Calculated properties

Sn4Ni3 (C2/m) by HSE06 => volume of the conventional unit cell 245.8 Å³, number of formula units Z 2
K2Na2SeTe (P4mm) by r2SCAN => cell volume 190.5 Å³, number of atoms in the cell 6